{"compound": "MoF5", "space_group": "C2/c", "method": "r2SCAN+U+rVV10", "opposite-spin valence band edge below the VBM [eV]": 2.53, "spin splitting between the conduction band edges [eV]": 0.53}
{"compound": "Rb2MgUTe4", "space_group": "P2/m", "method": "r2SCAN+rVV10", "density of states at the Fermi energy including spin-orbit interaction [per eV per atom]": 0.30}
{"compound": "Ni3Ge2", "space_group": "Pnma", "method": "r2SCAN", "resistivity–mean free path product along the worst axis [×10⁻¹⁶ Ω m²]": 21.3}
{"compound": "Mg5P8", "space_group": "C2/m", "system": "Ca substituting for Mg (site 3 of 3), 1 in 10", "method": "optB88-vdW", "remark": "doubtful: it includes the strain energy of another functional's geometry", "substitutional energy [eV]": -1.19}
{"compound": "Hf2ON2", "space_group": "P2/c", "method": "r2SCAN shifted to the HSE06 gap", "direct absorption onset at α = 1 μm⁻¹ [eV]": 3.30, "calculated absorption onset relative to the band gap [eV]": 0.09, "direct absorption onset at α = 10 μm⁻¹ [eV]": 3.44, "α at 589 nm (direct transitions only) [per μm]": 0.00, "maximum theoretical PV efficiency for a 0.5-micrometer-thick absorber (direct absorption only) [%]": 2.3}
{"compound": "SmPO4", "space_group": "P6422", "method": "r2SCAN", "Sm phonon band center [1/cm]": 137, "P phonon band center [1/cm]": 654, "O phonon band center [1/cm]": 505}
{"compound": "Y3Cu3Zn8", "space_group": "Immm", "method": "r2SCAN", "formation energy per atom [eV per atom]": -0.33}
{"compound": "Cs4Sr4AsPBi2", "space_group": "I4mm", "method": "HSEsol", "calculated minimum direct band gap [eV]": 1.535}
{"compound": "Y2Nb4In3C3", "space_group": "C2/c", "method": "r2SCAN", "resistivity–mean free path product along the worst axis [×10⁻¹⁶ Ω m²]": 43.0}
{"compound": "TiMnRh6", "space_group": "P4/mmm", "method": "r2SCAN", "second-order elastic constant C11 [GPa]": 425, "second-order elastic constant C12 [GPa]": 92.5, "second-order elastic constant C13 [GPa]": 180, "second-order elastic constant C33 [GPa]": 345, "second-order elastic constant C44 [GPa]": 165, "second-order elastic constant C66 [GPa]": 83.1}
{"compound": "Zr3TaFe4", "space_group": "P4/mmm", "method": "r2SCAN", "remark": "metallic, and in good metals electrons carry most of the heat", "ratio of bulk to shear moduli (K/G)": 2.48, "compressional wave velocity [km s⁻¹]": 5.10, "S-wave velocity VS [km s⁻¹]": 2.61, "mean sound speed [km s⁻¹]": 2.93, "Debye temperature (ΘD) [K]": 348, "κL,min [W/(m K)]": 0.92}
{"compound": "Ca3SiO", "space_group": "Imma", "system": "+1% equibiaxial strain in (001)", "method": "HSE06", "remark": "without LO-TO splitting", "ω_max(Γ) [1/cm]": 383}